Computed values

Compound, Space group, Method, N K-edge linear dichroism [Mb], Energy of the first N K-edge peak below the conduction band minimum (BSE) [eV]
MgIn2N2, "R-3m, rhombohedral", BSE on r²SCAN, 2.78, -1.3